Crystal & Space group & Functional & Threshold photon energy ħω_ib for interband absorption [eV] & Solar energy absorption of an opaque layer [%] & Luminous transmittance of a 10 nm thick film [%] & Energy width ΔE of the hyperbolic window [eV] & Absorptive part ε$_{2}$ of the interband dielectric function averaged from 800 to 2500 nm \\
\hline
W$_{3}$MoTe$_{2}$Se$_{2}$S$_{4}$ & #156 & r²SCAN+rVV10 & 1.00 & 61 & 34 & 0.00 & 1.3 \\